| formula | space group | theory | remark | result |
|---|---|---|---|---|
| Mn6SiPo4 | I4/mmm | r²SCAN+rVV10 | - | maximum local magnetic moment 4.21 Bohr magnetons; μ_0M_s 0.00 T; lowest energy among non-FM spin configurations, referenced to FM -327 meV per magnetic atom |
| ZnPdScF7 | P21/c | DFT-r2SCAN | - | maximum local magnetic moment 1.40 Bohr magnetons; μ_0M_s 0.00 T; lowest energy among non-FM spin configurations, referenced to FM -27 meV per magnetic atom |
| Ag5Cr2F12 | P-1 | r²SCAN+U | - | maximum local magnetic moment 2.31 Bohr magnetons; μ_0M_s 0.22 T; Fermi-level spin polarization magnitude 100 %; lowest energy among non-FM spin configurations, referenced to FM 18 meV per magnetic atom |
| MnAl7Nb8O31F | Pm | DFT-r2SCAN | the magnetic order is undecided | maximum local magnetic moment 4.01 Bohr magnetons; μ_0M_s 0.10 T; lowest energy among non-FM spin configurations, referenced to FM 0.0 meV per magnetic atom |
| MnBe | Pm-3m | DFT-r2SCAN | - | maximum local magnetic moment 2.79 Bohr magnetons; μ_0M_s 1.59 T; Fermi-level spin polarization magnitude 53 %; lowest energy among non-FM spin configurations, referenced to FM 52.7 meV per magnetic atom |
| FeScSb2O6 | P-1 | r²SCAN+U+rVV10 | - | maximum local magnetic moment 3.97 Bohr magnetons; μ_0M_s 0.00 T; lowest energy among non-FM spin configurations, referenced to FM -6 meV per magnetic atom |
| NaFe2Mo2O8(OH)·H2O | Cm | DFT-r2SCAN | the magnetic order is undecided | maximum local magnetic moment 3.41 Bohr magnetons; μ_0M_s 0.00 T; lowest energy among non-FM spin configurations, referenced to FM -1 meV per magnetic atom |
| Cr2GeC MAX phase | P6_3/mmc | DFT-r2SCAN | - | maximum local magnetic moment 1.94 Bohr magnetons; μ_0M_s 0.00 T; Fermi-level spin polarization magnitude 0.00 %; lowest energy among non-FM spin configurations, referenced to FM -52 meV per magnetic atom |
| CoTe | P63/mmc | r²SCAN+rVV10 | - | maximum local magnetic moment 1.49 Bohr magnetons; μ_0M_s 0.00 T; Fermi-level spin polarization magnitude 0.00 %; lowest energy among non-FM spin configurations, referenced to FM -14.6 meV per magnetic atom |
| YMnGa | Imma | DFT-r2SCAN | - | maximum local magnetic moment 3.80 Bohr magnetons; μ_0M_s 0.00 T; Fermi-level spin polarization magnitude 0.00 %; lowest energy among non-FM spin configurations, referenced to FM -71 meV per magnetic atom |
| ZrTi2Fe9 | R-3m | DFT-r2SCAN | - | maximum local magnetic moment 2.60 Bohr magnetons; μ_0M_s 1.27 T; Fermi-level spin polarization magnitude 8 % |
| SrLaN3 | C2/m | DFT-r2SCAN | - | maximum local magnetic moment 0.37 Bohr magnetons; μ_0M_s 0.05 T; Fermi-level spin polarization magnitude 2 %; lowest energy among non-FM spin configurations, referenced to FM -11.3 meV per magnetic atom |
| Cr2O(SO4)2 | C2/c | r²SCAN+U | - | maximum local magnetic moment 2.15 Bohr magnetons; μ_0M_s 0.00 T; lowest energy among non-FM spin configurations, referenced to FM -50 meV per magnetic atom |
| FeCo3Ni3 | R3m | DFT-r2SCAN | - | maximum local magnetic moment 2.86 Bohr magnetons; μ_0M_s 1.60 T; Fermi-level spin polarization magnitude 70 % |
| GeMoO4 | C2/m | r²SCAN+U | - | maximum local magnetic moment 1.03 Bohr magnetons; μ_0M_s 0.00 T; lowest energy among non-FM spin configurations, referenced to FM -131 meV per magnetic atom |
| Li3V5O10 | P-1 | r²SCAN+U | - | maximum local magnetic moment 1.48 Bohr magnetons; μ_0M_s 0.00 T; lowest energy among non-FM spin configurations, referenced to FM -17 meV per magnetic atom |